Calculated properties

r2SCAN+rVV10 gives orthorhombic Sr2SnSe2S2 (Ama2, No. 40) a cell volume V (Z = 4) of 788.2 Å³.

DFT-r2SCAN gives LiRuBr4 (I-4) a cell volume V (Z = 2) of 383.6 Å³ and a volume per atom of 31.97 Å³.

r2SCAN+U predicts that orthorhombic CdFeF5 (Immm, No. 71) has a cell volume V (Z = 2) of 203.4 Å³.

DFT-r2SCAN gives ScHfCo2 (Fm-3m) a cell volume V (16 atoms) of 249.6 Å³ and a volume per atom of 15.60 Å³.

DFT-PBEsol predicts that RbLi2BiBr3Cl3 (P1) has a cell volume V (Z = 1) of 313.6 Å³.

SOGGA gives AlB2-type CrB2 a cell volume V (3 atoms) of 21.91 Å³ and a volume per atom of 7.305 Å³.

DFT-r2SCAN gives monoclinic Ca2IrGa2 (C2/m, No. 12) a cell volume V of 444.4 Å³ and a number of formula units Z of 4.

DFT-r2SCAN gives hexagonal Sc2ReOs3 (P6_3/mmc, No. 194) a cell volume V (12 atoms) of 200.0 Å³.

DFT-r2SCAN gives W2CuRuIr2Rh2 (C222) a cell volume V of 224.4 Å³ and a number of formula units Z of 2.

DFT-HSE06 predicts that hexagonal SrPdAg4 (P-6m2, No. 187) has a cell volume V of 128.3 Å³ and a number of formula units Z of 1.

AM05 predicts that InTe (Fm-3m) has a cell volume V of 235.0 Å³ and a number of formula units Z of 4.

DFT-r2SCAN predicts that In11Se16 (P-4m2) has a cell volume V of 744.7 Å³, a number of atoms in the cell of 27 and a volume per atom of 27.58 Å³.